Computed values

Task: estimate the r2SCAN+rVV10 result for monoclinic Bi4 Pt1 Rh1 [P21/c, #14].
Answer: unit cell volume (12 atoms) 298.1 Å³